First-principles data

- film of LaOF(001) (P4/nmm) on Ru(10-10) (P63/mmc): r2SCAN+rVV10 (remark: this method missed its lab check) zero-frequency relative permittivity of the film's bulk crystal in the out-of-plane direction 10.7, bulk high-frequency dielectric constant of the film material along the film normal 3.15